Simulation summary

Within PBEsol, rhombohedral CdSiP2 (cadmium silicon phosphide) (R3m, No. 160) is found to have a volume of the conventional unit cell (hexagonal axes) of 258.2 Å³, a number of atoms in the cell of 12 and a volume per atom of 21.51 Å³.
hexagonal CuSc6TeSe (P-6, No. 174) was studied in r2SCAN+SOC, where its volume of the unit cell (Z = 1) equals 188.0 Å³ and its volume per atom equals 20.89 Å³.
Within PET-OMat-S (machine-learned potential), monoclinic Al3Ga2P2As3 (Cm, No. 8) is found to have a unit-cell volume (20 atoms) of 449.3 Å³ and a volume per atom of 22.46 Å³.
cubic cadmium telluride was studied in MS2, where its conventional cell volume (Z = 4) equals 273.8 Å³ and its volume per atom equals 34.23 Å³.